Fe₂PdCl₆ (C2/c, monoclinic) | r2SCAN+U+rVV10 | distance to the convex hull: 103 meV/atom | crystallographic density Dx: 3.34 g/cm3
Fr₂MgSn (Cmcm, orthorhombic) | DFT-r2SCAN | distance to the convex hull: 1 meV/atom | crystallographic density Dx: 4.88 g/cm3 | heat of formation with spin-orbit effects included: -0.206 eV atom⁻¹
MgCd₂O₃ (Cmc2₁, orthorhombic) | DFT-r2SCAN | distance to the convex hull: 85 meV/atom | cohesive energy per atom: 3.81 eV atom⁻¹ | crystallographic density Dx: 5.64 g/cm3
Pb(XeF2)3(AsF6)2 (C2/m) | r2SCAN+rVV10 | distance to the convex hull: 0.0 meV/atom | cohesive energy per atom: 2.84 eV atom⁻¹ | crystallographic density Dx: 4.65 g/cm3 | heat of formation with spin-orbit effects included: -1.786 eV atom⁻¹
Tl₂PbThS₄ (P2/m, monoclinic) | r2SCAN+rVV10 | distance to the convex hull: 24 meV/atom | cohesive energy per atom: 4.50 eV atom⁻¹ | crystallographic density Dx: 7.19 g/cm3 | heat of formation with spin-orbit effects included: -1.117 eV atom⁻¹
NaTaBr₆ (R3̄, rhombohedral) | r2SCAN+rVV10 | distance to the convex hull: 23 meV/atom | cohesive energy per atom: 3.51 eV atom⁻¹ | crystallographic density Dx: 4.76 g/cm3 | heat of formation with spin-orbit effects included: -1.212 eV atom⁻¹
C₄H₄ClN₃ (Cmce, orthorhombic) | r2SCAN+rVV10 | distance to the convex hull: 263 meV/atom | cohesive energy per atom: 4.75 eV atom⁻¹ | crystallographic density Dx: 1.73 g/cm3
Cs₂Tm₂HfS₆ (C2/m, monoclinic) | r2SCAN+rVV10 (remark: 4f levels left out) | distance to the convex hull: 0.0 meV/atom | crystallographic density Dx: 5.13 g/cm3 | heat of formation with spin-orbit effects included: -2.102 eV atom⁻¹
Ra₂OCl₂ (Ibam, orthorhombic) | r2SCAN+rVV10 | distance to the convex hull: 0.0 meV/atom | cohesive energy per atom: 4.63 eV atom⁻¹ | crystallographic density Dx: 5.81 g/cm3 | heat of formation with spin-orbit effects included: -2.862 eV atom⁻¹
K₂CuCl₂F₂ (Cmce, orthorhombic) | r2SCAN+U | distance to the convex hull: 0.0 meV/atom | crystallographic density Dx: 2.96 g/cm3
SrAgZnF6 (C2/c) | DFT-r2SCAN | distance to the convex hull: 69 meV/atom | cohesive energy per atom: 3.93 eV atom⁻¹ | crystallographic density Dx: 4.51 g/cm3
RbSn2VBr8 (P-1) | r2SCAN+U+rVV10 | distance to the convex hull: 40 meV/atom | crystallographic density Dx: 4.33 g/cm3 | heat of formation with spin-orbit effects included: -1.092 eV atom⁻¹